Computed values

We ran MPB, on r²SCAN+rVV10 with the gap of HSE06 on GaCu2BS4 in I-4 and found that its least pitch of two waveguides at 1550 nm is 1482 nm.